At the r²SCAN level, the silver iron fluoride Ag2FeF6 in C2/m shows a conventional cell volume (18 atoms) of 243.5 Å³.
At the r²SCAN level, Pb6SiO8 in P63mc shows a conventional cell volume of 601.2 Å³ and a number of atoms in the cell of 30.
At the r²SCAN level, LiMn2Si2Te6 in P312 shows a conventional cell volume (Z = 1) of 299.1 Å³.
At the r²SCAN level, Cs2Al2Sb2O7 in P-3m1 shows a conventional cell volume (13 atoms) of 254.3 Å³.
According to WC, the Ca-La-Sc compound Ca2LaSc in P4mm has a conventional cell volume (Z = 1) of 136.3 Å³.
At the Hartree-Fock level, the barium silver selenide BaAg2Se2 in I41/amd shows a conventional cell volume of 701.2 Å³ and a number of formula units Z of 4.
At the r²SCAN level, the Y-Pt compound Y2Pt in Pnma shows a conventional cell volume (12 atoms) of 302.2 Å³.
At the PW91 level, ZrTi3N4 in Pm-3m shows a conventional cell volume of 82.87 Å³ and a number of formula units Z of 1.
According to GGA-PBEsol, HfCr4In3 in P4/mmm has a conventional cell volume of 133.9 Å³ and a number of atoms in the cell of 8.
At the r²SCAN level, In4PSb3 in P-4m2 shows a conventional cell volume (8 atoms) of 261.2 Å³.
According to MACE-MPA-0 (machine-learned potential), the magnesium scandium oxide MgSc2O4 in Fd-3m has a conventional cell volume of 684.9 Å³ and a number of formula units Z of 8.
At the r²SCAN level, the lithium beryllium carbide Li2BeC3 in Pmma shows a conventional cell volume (12 atoms) of 93.24 Å³.
At the r²SCAN level, the titanium zirconium tantalum silicide TiZr2Ta5Si4 in Cmm2 shows a conventional cell volume (Z = 2) of 400.2 Å³.
At the GGA-PBEsol level, the sodium iodide NaI in F-43m shows a conventional cell volume of 352.1 Å³ and a number of formula units Z of 4.
According to r²SCAN, the copper germanide Cu3Ge in P63/mmc has a conventional cell volume (Z = 2) of 99.04 Å³.
At the HSE level, Cd3SbBr3 in Pm shows a conventional cell volume of 271.9 Å³ and a number of formula units Z of 1.
According to PBE+U, Na3SbFe2O6 in C2/m has a conventional cell volume (24 atoms) of 285.1 Å³ and a volume per atom of 11.88 Å³.
At the GGA-PBEsol level, the Rb-Au compound RbAu5 in P6/mmm shows a conventional cell volume (Z = 1) of 128.6 Å³.
According to GGA-PBEsol, Pb5OS4 in I4/mmm has a conventional cell volume of 480.9 Å³, a number of atoms in the cell of 20 and a volume per atom of 24.05 Å³.
At the r²SCAN level, the lithium nickel nitride Li4NiN2 in Cm shows a conventional cell volume (14 atoms) of 160.0 Å³ and a volume per atom of 11.43 Å³.
At the r²SCAN level, LiTa6Nb12C15S6 in P31m shows a conventional cell volume of 518.8 Å³ and a number of atoms in the cell of 40.
At the PET-MAD-S 1.6 (machine-learned potential) level, the indium gallium aluminum antimonide In4GaAlSb6 in Cm shows a conventional cell volume (24 atoms) of 791.4 Å³.
At the MACE-MPA-0+D3(BJ) (machine-learned potential) level, the tin bismuth zirconium oxide SnBi2ZrO6 in R3 shows a conventional cell volume (hexagonal axes) of 466.6 Å³ and a number of atoms in the cell of 30.
According to GGA-PBE, the tin bismuth telluride SnBi2Te4 in I-4m2 has a conventional cell volume (14 atoms) of 505.3 Å³ and a volume per atom of 36.09 Å³.